{"formula": "Cr2MnCo5", "sg": "I4/mmm", "xc": "r²SCAN", "avg. Bader vol. (Cr) [Å3]": 11.2, "avg. Bader vol. (Mn) [Å3]": 10.7, "avg. Bader vol. (Co) [Å3]": 12.3}
{"formula": "Sm(OH)2Cl", "sg": "Pnma", "case": "at 300 K", "xc": "r²SCAN", "lattice contribution to the thermal conductivity [W/mK]": 4.2, "lattice thermal conductivity without isotope scattering [W/mK]": 4.3, "lattice thermal conductivity at a crystallite size of 100 nm [W/mK]": 3.2, "phonon thermal diffusivity Dph [mm²/s]": 1.9, "CV/V [MJ/(m³ K)]": 2.26}
{"formula": "Ba2Ga3Al6", "sg": "P-62m", "xc": "r²SCAN", "absorptive part ε2 of the interband dielectric function averaged from 800 to 2500 nm": 34}
{"formula": "HgMoO4", "sg": "C2/c", "xc": "r²SCAN", "K0 [GPa]": 72}
{"formula": "MgZnTe2", "sg": "R3m", "case": "electrons", "xc": "r²SCAN + SOC", "absolute Seebeck coefficient S(T = 600 K) at doping level N = 1e+18 cm⁻³ [μV K⁻¹]": -345, "absolute Seebeck coefficient S(T = 600 K) at doping level N = 1e+19 cm⁻³ [μV K⁻¹]": -164, "absolute Seebeck coefficient S(T = 600 K) at doping level N = 1e+20 cm⁻³ [μV K⁻¹]": -59}
{"formula": "CsSi(P2O7)F", "sg": "P21", "xc": "r²SCAN", "number of electrons in occupied 5p states per Cs atom": 6.0, "Cs 5p-band center vs. VBM (occupied states) [eV]": -5.63, "number of electrons in occupied 3p states per Si atom": 0.9, "Si 3p-band center vs. VBM (occupied states) [eV]": -6.90, "number of electrons in occupied 3p states per P atom": 1.1, "P 3p-band center vs. VBM (occupied states) [eV]": -5.82}
{"formula": "C6H16Cl2CuN8O2S2", "sg": "P21/c", "xc": "HSE06", "calculated bandgap [eV]": 2.7}
{"formula": "Pd2RuSe2", "sg": "Ibam", "xc": "r²SCAN", "bare Drude plasma energy [eV]": 2.03, "smallest eigenvalue of the unscreened plasma frequency tensor [eV]": 1.74, "energy of the lowest plasmon mode [eV]": 20.82, "solar absorptance at zero transmittance [%]": 46, "daylight transmission at 10 nm thickness [%]": 21, "spectral width of the hyperbolic regime [eV]": 0.00}
{"formula": "Ca3WO6", "sg": "R-3", "case": "native Ca interstitial", "xc": "r²SCAN with HSE06 band edges", "remark": "further charges may be stable", "transition level ε(2+/1+) measured from the VBM [eV]": 3.73, "transition level ε(2+/1+) measured down from the CBM [eV]": 1.14}
{"formula": "La3Zn2Ga", "sg": "P4/mmm", "xc": "r²SCAN", "Ga quadrupolar coupling magnitude [MHz]": 15.7, "highest nuclear quadrupole resonance frequency of gallium [MHz]": 7.86}
{"formula": "LaYInGa", "sg": "P4mm", "xc": "PBEsol", "remark": "without LO-TO splitting", "highest optical phonon frequency at Γ [cm^-1]": 147}
{"formula": "MgCoO3", "sg": "P-1", "xc": "r²SCAN + SOC", "magnetic anisotropy constant K [MJ/m³]": 0.71, "magnetocrystalline anisotropy energy [meV per magnetic atom]": 0.21}
{"formula": "CdPdF6", "sg": "R-3", "case": "O incorporated on the F sublattice", "xc": "r²SCAN with HSE06 band edges", "PL band width W(300 K) for hole capture by the -1 state [eV]": 0.52}
{"formula": "Mn2Te3", "sg": "P21/m", "xc": "r²SCAN", "C44 [GPa]": 13.7, "C55 [GPa]": 14.8, "C66 [GPa]": 13.7, "C15 [GPa]": 2.3, "C25 [GPa]": 0.9, "C35 [GPa]": 2.2}
{"formula": "Bi6O8S", "sg": "R-3", "xc": "r²SCAN", "dω/dP of the highest-frequency phonon [cm-1/GPa]": -12.3, "Grüneisen constant of the highest-frequency vibration": -0.35, "minimum phonon Gruneisen parameter with a low-frequency cutoff of 50 cm-1": -6.0, "bulk modulus B [GPa]": 18}
{"formula": "ZrV2C", "sg": "Cmcm", "xc": "PBEsol", "cell volume per atom [Å³ per atom]": 13}